Simulation summary

Al2GeTe (I-42d, No. 122) by QSGW with the vertex => Eg (QSGW with vertex corrections) 1.92 eV, minimum vertical gap Eg,dir at the vertex-corrected QSGW level 1.92 eV